First-principles data

## trigonal Ba3Cu2Zn2As4 in P-3m1, at 300 K
r2SCAN+rVV10 results
grain-interior phonon thermal conductivity parallel to a at 100 nm grain size: 2.7 W m⁻¹ K⁻¹
lattice thermal conductivity along the b axis within a single 100 nm grain: 2.7 W m⁻¹ K⁻¹
lattice contribution to the thermal conductivity along c within one grain of size 100 nm: 1.4 W m⁻¹ K⁻¹

## monoclinic CaAlSiO4F in C2/c, at 300 K
r2SCAN results
grain-interior phonon thermal conductivity parallel to a at 100 nm grain size: 5.8 W m⁻¹ K⁻¹
lattice thermal conductivity along the b axis within a single 100 nm grain: 5.6 W m⁻¹ K⁻¹
lattice contribution to the thermal conductivity along c within one grain of size 100 nm: 4.5 W m⁻¹ K⁻¹

## rhombohedral Cu3TaTe3Se in R3m, at 600 K
r2SCAN+rVV10 results
grain-interior phonon thermal conductivity parallel to a at 100 nm grain size: 1.5 W m⁻¹ K⁻¹
lattice thermal conductivity along the b axis within a single 100 nm grain: 1.5 W m⁻¹ K⁻¹
lattice contribution to the thermal conductivity along c within one grain of size 100 nm: 1.4 W m⁻¹ K⁻¹

## Tl4Ce3YS8 in R-3m, at 300 K
r2SCAN+rVV10 results
grain-interior phonon thermal conductivity parallel to a at 100 nm grain size: 1.3 W m⁻¹ K⁻¹
lattice thermal conductivity along the b axis within a single 100 nm grain: 1.3 W m⁻¹ K⁻¹
lattice contribution to the thermal conductivity along c within one grain of size 100 nm: 0.76 W m⁻¹ K⁻¹

## cotunnite HfO2 in Pnma, at 600 K
r2SCAN results
grain-interior phonon thermal conductivity parallel to a at 100 nm grain size: 3.6 W m⁻¹ K⁻¹
lattice thermal conductivity along the b axis within a single 100 nm grain: 4.3 W m⁻¹ K⁻¹
lattice contribution to the thermal conductivity along c within one grain of size 100 nm: 3.0 W m⁻¹ K⁻¹

## orthorhombic Cs2Ni3S4 in Fmmm, at 300 K
r2SCAN results
grain-interior phonon thermal conductivity parallel to a at 100 nm grain size: 3.6 W m⁻¹ K⁻¹
lattice thermal conductivity along the b axis within a single 100 nm grain: 3.2 W m⁻¹ K⁻¹
lattice contribution to the thermal conductivity along c within one grain of size 100 nm: 0.35 W m⁻¹ K⁻¹

## alpha-LaB3O6, at 300 K
r2SCAN results
grain-interior phonon thermal conductivity parallel to a at 100 nm grain size: 5.7 W m⁻¹ K⁻¹
lattice thermal conductivity along the b axis within a single 100 nm grain: 2.7 W m⁻¹ K⁻¹
lattice contribution to the thermal conductivity along c within one grain of size 100 nm: 2.7 W m⁻¹ K⁻¹

## monoclinic KLiYF5 in P2_1/c, at 300 K
r2SCAN results
grain-interior phonon thermal conductivity parallel to a at 100 nm grain size: 1.8 W m⁻¹ K⁻¹
lattice thermal conductivity along the b axis within a single 100 nm grain: 1.4 W m⁻¹ K⁻¹
lattice contribution to the thermal conductivity along c within one grain of size 100 nm: 1.9 W m⁻¹ K⁻¹